DFT results

Compound, Space group, Method, Electronic heat capacity coefficient γ [mJ/(mol K²)]
FeNiGa6, Pmn21, PBEsol+DMFT, 5.336
yttrium cobalt antimonide (YCoSb2), P4/nmm, PBEsol+DMFT, 20.248
HfCoSi, Pnma, PBEsol+DMFT, 5.919
WC-type MoN, P-6m2, PBEsol+DMFT, 3.014